r²SCAN gives orthorhombic V₃Co₃Pt₂ (space group Pmmm, #47) a magnetic moment per formula unit of 2.33 μB.
PBEsol+SOC predicts that MnIn (space group P6/mmm) (remark: another spin order may be lower) has a magnetic moment per formula unit of 3.16 μB.